Computed values

Task: estimate the r²SCAN result for Ba2Ag4Zn3Al in P-4m2, No. 115.
Answer: EFG Vzz (Ba) 2.10 ×10²¹ V/m², Ba-site field-gradient asymmetry parameter 0.96, magnitude of CQ(Ba) 12.0 MHz, highest nuclear quadrupole resonance frequency of barium 6.85 MHz, EFG Vzz (Al) -0.59 ×10²¹ V/m² and Al-site field-gradient asymmetry parameter 0.00

Q: What does r²SCAN give for SrPt2P in P6222, No. 180?
A: The EFG Vzz (Sr) is -6.93 ×10²¹ V/m², the Sr-site field-gradient asymmetry parameter is 0.97, the magnitude of CQ(Sr) is 51.1 MHz, the highest nuclear quadrupole resonance frequency of strontium is 7.83 MHz, the EFG Vzz (P) is 1.63 ×10²¹ V/m² and the P-site field-gradient asymmetry parameter is 0.55.

Task: estimate the r²SCAN result for Sr3Mg in P4/mmm.
Answer: EFG Vzz (Mg) 0.20 ×10²¹ V/m², Mg-site field-gradient asymmetry parameter 0.00, magnitude of CQ(Mg) 0.947 MHz and highest nuclear quadrupole resonance frequency of magnesium 0.284 MHz

Task: estimate the r²SCAN result for ZrRuSn in P-62m, No. 189.
Answer: EFG Vzz (Zr) 4.02 ×10²¹ V/m², Zr-site field-gradient asymmetry parameter 0.51, magnitude of CQ(Zr) 17.1 MHz, highest nuclear quadrupole resonance frequency of zirconium 4.90 MHz, EFG Vzz (Sn) 16.3 ×10²¹ V/m² and Sn-site field-gradient asymmetry parameter 0.13

Task: estimate the r²SCAN result for Ba3Mg2Al7 in R-3m.
Answer: EFG Vzz (Mg) -1.00 ×10²¹ V/m², Mg-site field-gradient asymmetry parameter 0.00, magnitude of CQ(Mg) 4.81 MHz and highest nuclear quadrupole resonance frequency of magnesium 1.44 MHz

Task: estimate the r2SCAN+rVV10 result for Ba2TiSeS3 in Immm, No. 71.
Answer: EFG Vzz (Ba) -3.57 ×10²¹ V/m², Ba-site field-gradient asymmetry parameter 0.15, magnitude of CQ(Ba) 20.4 MHz, highest nuclear quadrupole resonance frequency of barium 10.2 MHz, EFG Vzz (Ti) 1.45 ×10²¹ V/m² and Ti-site field-gradient asymmetry parameter 0.42

Task: estimate the r²SCAN result for LaPd2Ge3 in I4/mmm, No. 139.
Answer: EFG Vzz (La) 1.02 ×10²¹ V/m², La-site field-gradient asymmetry parameter 0.00, magnitude of CQ(La) 5.06 MHz and highest nuclear quadrupole resonance frequency of lanthanum 1.08 MHz

Q: What does r²SCAN give for Sr2Pd4ZnSb3 in P-4m2?
A: The EFG Vzz (Sr) is 0.38 ×10²¹ V/m², the Sr-site field-gradient asymmetry parameter is 0.83, the magnitude of CQ(Sr) is 2.78 MHz, the highest nuclear quadrupole resonance frequency of strontium is 0.437 MHz, the EFG Vzz (Zn) is 3.48 ×10²¹ V/m² and the Zn-site field-gradient asymmetry parameter is 0.00.

Task: estimate the r²SCAN result for Ag4InAl2 in P3m1, No. 156.
Answer: EFG Vzz (In) -2.22 ×10²¹ V/m², In-site field-gradient asymmetry parameter 0.14, magnitude of CQ(In) 41.4 MHz and highest nuclear quadrupole resonance frequency of indium 6.90 MHz

Task: estimate the r²SCAN result for MnGaSn in I4/mmm, No. 139.
Answer: EFG Vzz (Mn) 1.01 ×10²¹ V/m², Mn-site field-gradient asymmetry parameter 0.60, magnitude of CQ(Mn) 8.06 MHz, highest nuclear quadrupole resonance frequency of manganese 2.28 MHz, EFG Vzz (Ga) -2.44 ×10²¹ V/m² and Ga-site field-gradient asymmetry parameter 0.00

Task: estimate the r2SCAN+rVV10 result for C3H11ClNOP in P-1.
Answer: EFG Vzz (N) 3.36 ×10²¹ V/m², N-site field-gradient asymmetry parameter 0.39, magnitude of CQ(N) 1.66 MHz, highest nuclear quadrupole resonance frequency of nitrogen 1.41 MHz, EFG Vzz (Cl) 2.53 ×10²¹ V/m² and Cl-site field-gradient asymmetry parameter 0.37

Task: estimate the r²SCAN result for LaNi4Ga in Cmmm, No. 65.
Answer: EFG Vzz (La) 6.36 ×10²¹ V/m², La-site field-gradient asymmetry parameter 0.71, magnitude of CQ(La) 31.7 MHz, highest nuclear quadrupole resonance frequency of lanthanum 6.42 MHz, EFG Vzz (Ga) 5.90 ×10²¹ V/m² and Ga-site field-gradient asymmetry parameter 0.90